C₃₀H₂₄MnN₄O₈ [P1̄]; r2SCAN+rVV10; unit cell volume 643.9 Å³; number of formula units Z 1
LiTaPt2 [Cm]; r2SCAN; cell volume V (Z = 6) 364.6 Å³
Co₉TiTa₂ [P3̄m1]; EAM (force field); cell volume (Z = 1) 149.6 Å³; volume per atom 12.46 Å³
AlInMgO₄ [R3m]; MACE-MPA-0 (machine-learned potential); volume of the conventional unit cell (hexagonal axes, 21 atoms) 242.3 Å³; volume per atom 11.54 Å³